First-principles data

- TaMnSi in Amm2, No. 38: DFT-r2SCAN unit-cell volume (18 atoms) 252.7 Å³, volume per atom 14.04 Å³
- Mg<sub>6</sub>TiO<sub>8</sub> in Fm-3m, No. 225: DFT-PBEsol unit-cell volume (Z = 4) 598.7 Å³, volume per atom 9.979 Å³
- BeCd<sub>2</sub>Te<sub>3</sub> in P3m1, No. 156: DFT (LDA) unit-cell volume (12 atoms) 345.5 Å³, volume per atom 28.79 Å³
- Lu<sub>2</sub>Fe<sub>4</sub>GeSiC<sub>2</sub> in Cm, No. 8: DFT-r2SCAN unit-cell volume 270.6 Å³, number of atoms in the cell 20, volume per atom 13.53 Å³
- Pd<sub>3</sub>Cu in Cmmm, No. 65: EAM (force field) unit-cell volume (Z = 2) 113.2 Å³
- Gd2Bi2S3O3 in Cm: MACE-MPA-0 (machine-learned potential) unit-cell volume (Z = 2) 468.7 Å³
- TlAgS in P-6m2, No. 187: DFT-PBEsol unit-cell volume 69.49 Å³, number of atoms in the cell 3
- Ca2Cu9Au in Pmm2: DFT-r2SCAN unit-cell volume 184.1 Å³, number of atoms in the cell 12